Formula  Symmetry  Theory  Result
orthorhombic Nb2Ni3S8  Pbam, No. 55  r²SCAN  net moment per formula unit 0.00 μB
Y2ZrN  Immm  r²SCAN  magnetic moment 0.00 μB per formula unit